First-principles data

crystal	symmetry	case	functional	remark	result
tetragonal Ti<sub>2</sub>PdPtZn<sub>4</sub>	P-4m2	-	DFT-r2SCAN	-	shear modulus 34.3 GPa; tensile modulus 95.7 GPa; negative ratio of transverse to axial strain 0.39; mass per unit volume 9.42 g/cm3; bulk modulus of elasticity 151 GPa; universal anisotropy index (5G_V/G<sub>R</sub> + K<sub>V</sub>/K<sub>R</sub> − 6) 14
rhombohedral SrTl<sub>2</sub>Po<sub>2</sub>	R-3m	-	r2SCAN+rVV10	-	electron density-of-states effective mass 1.3 m0; effective density of states in the conduction band at 300 K 3.5e+19 cm^-3; energy separation to the next conduction band 0.52 eV; hole effective mass 0.34 m0; m<sub>h</sub>* (DOS) 0.34 m0; N<sub>V</sub> (300 K) 4.9e+18 cm^-3
monoclinic BaP	C2/m	-	r2SCAN+rVV10	-	elastic constant C<sub>11</sub> 95.8 GPa; elastic constant C<sub>12</sub> 14.7 GPa; elastic constant C<sub>13</sub> 31.2 GPa; elastic constant C<sub>22</sub> 72.2 GPa; elastic constant C<sub>23</sub> 21.4 GPa; elastic constant C<sub>33</sub> 61.5 GPa
trigonal HgCrSbCl<sub>6</sub>	P312	antimony-121 Mössbauer spectra	r2SCAN+rVV10	-	antimony isomer shift referenced to InSb -10.70 mm/s; Sb quadrupole interaction eQV_zz -1.06 mm/s; V<sub>zz</sub>(Sb) 2.41 ×10²¹ V/m²; (V<sub>xx</sub> − V<sub>yy</sub>)/V<sub>zz</sub> at the Sb site 0.07
tetragonal Zr<sub>2</sub>VZn	P4/mmm	-	DFT-r2SCAN	-	V<sub>zz</sub>(Zr) 0.03 ×10²¹ V/m²; V<sub>zz</sub>(V) 2.09 ×10²¹ V/m²; (V<sub>xx</sub> − V<sub>yy</sub>)/V<sub>zz</sub> at the V site 0.00; abs(C<sub>Q</sub>) for V 2.63 MHz; V NQR frequency ν<sub>NQR</sub> (highest line) 0.563 MHz; V<sub>zz</sub>(Zn) -0.58 ×10²¹ V/m²
orthorhombic B<sub>3</sub>AlP<sub>3</sub>As	Amm2	1.5 GPa	DFT (LDA)	-	softest optical mode frequency at q = 0 (negative if unstable) 64.58 cm⁻¹
monoclinic Ba<sub>3</sub>AuP	P2<sub>1</sub>/m	-	r2SCAN+rVV10	-	Ba–P nearest-neighbor distance 3.09 Å; Ba–Au nearest-neighbor distance 3.25 Å
trigonal PtCuGa	P3m1	-	DFT-r2SCAN	metallic, and in good metals electrons carry most of the heat	ratio of bulk to shear moduli (K/G) 3.50; speed of longitudinal sound waves 3.80 km/s; shear-wave speed c<sub>s</sub> 1.73 km/s; v<sub>m</sub> 1.95 km/s; Debye temperature 242 K; κ<sub>min</sub> 0.70 W/m-K
monoclinic Cs<sub>3</sub>SbS<sub>4</sub>·H<sub>2</sub>O(001) surface	P2<sub>1</sub>/c	Cs termination above S, from the bulk band edges	r2SCAN+rVV10	-	E<sub>vac</sub> − E<sub>CBM</sub> 1.92 eV
trigonal La<sub>3</sub>YSe<sub>6</sub>	P3m1	-	DFT-PBEsol	-	B<sub>0</sub> 54 GPa
orthorhombic TaTi<sub>2</sub>Cr<sub>4</sub>Mo	Pmmm	-	N12	-	volume per atom 13.6 Å³ per atom
trigonal NaLiHfCl<sub>6</sub>	P-31c	-	DFT-HSE06	-	theoretical band gap E<sub>g</sub> 5.53 eV